Computed values

[DFT (LDA)] SbPO5 [C2/c, monoclinic], strained +2.4% in shear between [010] and [100]: ΔE vs. the undeformed cell = 1.033 meV/atom, tangential stress = 1.108 GPa
[PET-OMAD-S (machine-learned potential)] K2ZrO3 (potassium zirconate) [Pnma, orthorhombic], strained +6.75% in shear between [001] and [010]: ΔE vs. the undeformed cell = 4.854 meV/atom, tangential stress = 1.288 GPa
[DFT (PBEsol)] 2H-zinc sulfide, under biaxial strain of +1.5% in the (0001) plane, other dimensions fixed: ΔE vs. the undeformed cell = 4.124 meV/atom, direction-averaged in-plane stress σip (positive for tension) = 2.634 GPa
[PET-MAD-S 1.6 (machine-learned potential)] zinc-blende GaSb [F-43m], -3% uniaxial strain along [001], other dimensions held: ΔE vs. the undeformed cell = 5.952 meV/atom, uniaxial normal stress (compression negative) = -2.288 GPa
[CHGNet 0.3.0 (machine-learned potential)] Cu2ZnO4 (copper zinc oxide) [I41/amd, tetragonal], ε_biax = -1% in the (110) plane: ΔE vs. the undeformed cell = 0.226 meV/atom, direction-averaged in-plane stress σip (positive for tension) = -0.320 GPa
[PET-OMat-S (machine-learned potential)] face-centered cubic platinum, -2.4% [110] uniaxial strain: ΔE vs. the undeformed cell = 5.070 meV/atom, uniaxial normal stress (compression negative) = -4.566 GPa
[AM05] GaBPSb [P3m1, trigonal], -4.5% [0001] uniaxial strain: ΔE vs. the undeformed cell = 29.43 meV/atom, uniaxial normal stress (compression negative) = -11.14 GPa
[PET-OMAD-S (machine-learned potential)] antifluorite magnesium silicide, +2% [111] uniaxial strain: ΔE vs. the undeformed cell = 2.489 meV/atom, uniaxial normal stress (compression negative) = 1.873 GPa